First-principles data

Calculations on monoclinic BaGeO3 (space group No. 15) with r2SCAN with spin–orbit coupling yield a valence-band spin splitting of 0.00 meV, a k-linear spin-splitting coefficient of the valence band of 0.00 eV Å, a SOC-induced conduction-band spin splitting of 0.00 meV and a conduction-band spin-splitting coefficient α of 0.00 eV Å.